Simulation summary

compound; space group; system; theory; remark; result; observed
MnV2O6; C2/m; -; r2SCAN+U; -; "energy above hull 0.0 meV/atom; density 3.57 g/cm³"; -
TiSi4C5; R3m; uniaxial strain ∥ [1-100]: -1%; r2SCAN; -; "hole mass (harmonic mean over directions) 0.825 m_e; energy relative to the unstrained cell 1.465 meV/atom; uniaxial stress, positive in tension -4.182 GPa"; -
interface of InGaN (6.25% In) with AlGaN (68.75% Al) grown on GaN(0001); -; -; HSE06 + spin-orbit coupling; this method failed a lab check: barrier for holes; hole barrier from the first layer into the second 0.491 eV; -
Au2(Se2O5)(SeO3)2; C2/c; native Au interstitial (Au_i); r2SCAN with HSE06 band edges; further charges may be stable; "zero phonon line (electron capture at charge +2) 2.23 eV; relaxation energy (electron capture at charge +2) 0.76 eV; emission peak if radiative (electron capture at charge +2) 1.47 eV; emission width at 300 K (electron capture at charge +2) 0.50 eV"; -
PbSi5; Fmm2; -; r2SCAN; -; density of states within about 0.4 eV of the Fermi level 0.093 states/eV per atom; -
CuMnAs; P4/nmm; -1% biaxial strain in the (001) plane; MS-B86bl; not the ground state; magnetic moment 1.13 μB/atom; -
Sc2PuBr6; C2/m; -; r2SCAN+rVV10; -; "sizes of spin moments (with spin-orbit coupling, Sc) 0.51 μB; sizes of spin moments (with spin-orbit coupling, Pu) 5.09 μB"; -
K3PO3S; P21/m; -; r2SCAN; -; "electron mass (at 14° from [10−1]) 0.42 m_e; electron mass (along b) 0.46 m_e; electron mass (at 3° from [101]) 0.49 m_e"; -
CsV3O6(TeO3)2; P63; -; r2SCAN shifted to the HSE06 gap; -; "refractive index at long wavelengths 2.15; electronic permittivity 4.63; refractive index at 589 nm 2.24; birefringence at long wavelengths 0.218; birefringence at 589 nm 0.244; Abbe number 19"; -
NpBr2Cl3; Imm2; -; HSE06; -; calculated least direct gap 2.05 eV; -
TiNbFe4; F-43m; -; r2SCAN; -; bulk modulus 158 GPa; -
cubic ZrRu(100) contact on emplectite BiCuS2(001); -; -; r2SCAN+rVV10 with HSE06 band edges; this method failed a lab check: a barrier's change between two metals on one substrate; "electron barrier -0.00417 eV; hole barrier 1.21 eV"; -
PdGeO4; C2/m; at a temperature of 600 K; r2SCAN+rVV10; -; "cubic forces at classical thermal displacements percent of harmonic 16; four phonon percent of heat carrying phonons scattering 6; tunnelling percent of conductivity 1"; -
CsAl(NH2)4; P4/n; -; r2SCAN+rVV10; -; "vibrational free energy (50 K) 205 meV/atom; vibrational free energy (100 K) 203 meV/atom; vibrational free energy (200 K) 194 meV/atom; vibrational free energy (298 K) 181 meV/atom; vibrational free energy (600 K) 116 meV/atom; vibrational free energy (1000 K) -11 meV/atom"; -
monoclinic HfO2; P21/c; Y replacing Hf paired with Y replacing Hf (Y_Hf–Y_Hf); r2SCAN; -; binding energy (positive if they attract) (Y_Hf(-1) + Y_Hf(-1) → Y_Hf–Y_Hf(-2)) -0.18 eV; -
Cs3Tb2DyS6; C2/m; Dy-on-Tb antisite defect (Dy_Tb), at the chemical potential limit most favorable to the defect; r2SCAN+rVV10 with HSE06 band edges; -; "formation energy with Fermi level at valence band top (charge +2) 0.25 eV; formation energy with Fermi level at valence band top (charge +1) -0.03 eV; formation energy with Fermi level at valence band top (charge 0) 0.01 eV"; -
AgAl8; I4/mmm; -; r2SCAN; -; resistivity times mean free path along worst axis 8.81 ×10⁻¹⁶ Ω m²; -
TiMoCo6; P-6m2; -; r2SCAN; -; formation energy 0.01 eV/atom; -
Ca2Ni17; R-3m; -; r2SCAN; -; "density 7.62 g/cm³; energy above competing phases 14 meV/atom; cohesive energy 4.42 eV/atom; states at Fermi level 0.94 per eV per atom"; -
Ca3IrCu; Pmmn; -; r2SCAN; -; bulk modulus 38 GPa; -
Y2Pt3AgGe4; P-4m2; -; r2SCAN; -; "plasma frequency 5.12 eV; rms Fermi velocity 6.76 ×10⁵ m/s; resistivity times mean free path 13.3 ×10⁻¹⁶ Ω m²; lowest plasma frequency 4.23 eV; highest plasma frequency 5.50 eV; resistivity times mean free path along best axis 11.5 ×10⁻¹⁶ Ω m²"; -
ScPd6Tl; P4/mmm; -; r2SCAN; -; states at Fermi level with spin-orbit coupling 0.55 per eV per atom; -
Sc4RhCu2Ag; R-3m; -; r2SCAN; -; "nearest neighbours (Sc–Rh) 2.73 Å; nearest neighbours (Sc–Cu) 2.77 Å; nearest neighbours (Sc–Ag) 2.88 Å"; -
Y2CuPdO6; P21/c; -; r2SCAN+U; -; "electrons per atom (filled shells, O 2p) 4.9; band centre from the valence band top (filled shells, O 2p) -2.80 eV"; -
CaCuPu2O8; Cmmm; -; r2SCAN shifted to the HSE06 gap; -; "refractive index at 589 nm (along a) 2.70; refractive index at 589 nm (along b) 2.41; refractive index at 589 nm (along c) 3.75"; -
CdSiP2; I-42d; interstitial Si; r2SCAN with HSE06 band edges; further charges may be stable; "zero phonon line (electron capture at charge +1) 1.27 eV; relaxation energy (electron capture at charge +1) 1.19 eV"; -
CaMg4Ga; Pmma; -; r2SCAN; -; "nearest neighbours (Mg–Ga) 2.70 Å; nearest neighbours (Ca–Ga) 3.05 Å"; -
ordered In0.5Ga0.5F3; R-3; electron carriers; HSE06 + spin-orbit coupling; -; "Seebeck coefficient at 300 K (doping 1e+18 per cm³) -406 μV/K; Seebeck coefficient at 300 K (doping 1e+19 per cm³) -215 μV/K; Seebeck coefficient at 300 K (doping 1e+20 per cm³) -69 μV/K"; -
YPd3O6; Cmmm; -; r2SCAN; -; formation energy -1.38 eV/atom; -
BeSi2Sb2; R-3m; -; r2SCAN+rVV10; -; formation energy 0.20 eV/atom; -
SrEr2S4; Pnma; -; r2SCAN; 4f levels left out; calculated band gap 2.20 eV; band gap 3.54 eV (orthorhombic)
Sm2SiO4Te; Pbcm; at a temperature of 300 K; r2SCAN; -; "lattice thermal conductivity within one 100 nm grain (a) 2.1 W/(m K); lattice thermal conductivity within one 100 nm grain (b) 2.6 W/(m K); lattice thermal conductivity within one 100 nm grain (c) 1.7 W/(m K)"; -